{"compound": "Ho3Pt2Al4", "space_group": "P-6", "system": "partner: Mg(0001)", "method": "r2SCAN+rVV10", "work of adhesion to Mg(0001) (r2SCAN+rVV10) [J/m^2]": 1.99}